r2SCAN meta-GGA predicts that Y2Pa2Se7 [Imm2] has a total magnetic moment of 0.00 μB/formula unit.

r2SCAN meta-GGA predicts that GaOs₂O₆ [P2₁/c] (remark: the magnetic order is undecided) has a total magnetic moment of 0.00 μB/formula unit.

r2SCAN meta-GGA gives W₂FeAl₂Si₄ [I4/mmm] a total magnetic moment of 0.00 μB/formula unit.

LAK gives La2FeCoO6 [P-1] (remark: another spin order may be lower) a total magnetic moment of 5.0 μB/formula unit.